Computed values

Within r2SCAN, antimony arsenide [Pnma] is found to have a modulus of rigidity of 15 GPa and an elastic modulus of 38 GPa.